Simulation summary

DFT (PBEsol) predicts that InScAl2Sb4 (space group I-4) has a cell volume of 511.1 Å³ and a number of atoms in the cell of 16.